Calculated properties

With PET-OMat-S (machine-learned potential), we obtain for monoclinic AgHg2InSe2S2 in No. 8 a cell volume V (16 atoms) of 448.1 Å³.